Calculated properties

According to DFT (r2SCAN), orthorhombic Ga3AlAsSb3 [Pmm2] ((100) plane strained biaxially by +2.4%, remaining dimensions unchanged) has a wavenumber of the lowest-lying optical phonon at the Brillouin zone centre (negative if imaginary) of 58.37 cm^-1. At the SevenNet-l3i5 (machine-learned potential) level, monoclinic Sc2InAlN4 [Pm] shows a wavenumber of the lowest-lying optical phonon at the Brillouin zone centre (negative if imaginary) of 109.8 cm^-1. At the DFT-PBEsol level, orthorhombic MgCdHgTe3 [Imm2] shows a wavenumber of the lowest-lying optical phonon at the Brillouin zone centre (negative if imaginary) of 25.90 cm^-1. According to DFT-PBEsol, monoclinic ZnCd5S4Se2 [Cm] has a wavenumber of the lowest-lying optical phonon at the Brillouin zone centre (negative if imaginary) of 36.46 cm^-1. According to SevenNet-l3i5 (machine-learned potential), hexagonal Ca3SeC3 [P-6m2] (under uniaxial strain of -0.75% in the [0001] direction) has a wavenumber of the lowest-lying optical phonon at the Brillouin zone centre (negative if imaginary) of 79.45 cm^-1. At the DFT-PBEsol level, rhombohedral Ca2RuGa3 [R-3m] shows a wavenumber of the lowest-lying optical phonon at the Brillouin zone centre (negative if imaginary) of 121.5 cm^-1, a phonon contribution to the basal-plane electrical resistivity at room temperature of 47.40 micro-ohm cm, a ρph(300 K) along c of 49.05 micro-ohm cm, an electron-phonon coupling parameter of 0.594 and an electronic MFP λe (T = 300 K) of 3.070 nm. According to hybrid DFT (HSE06), HfAg2Zn [Fm-3m] has a wavenumber of the lowest-lying optical phonon at the Brillouin zone centre (negative if imaginary) of 113.3 cm^-1. At the SG4 level, orthorhombic ZrGeO4 [Cmmm] shows a wavenumber of the lowest-lying optical phonon at the Brillouin zone centre (negative if imaginary) of 122.5 cm^-1, an average electronic part of the relative permittivity of 4.915 and a directionally averaged long-wavelength refractive index of 2.217.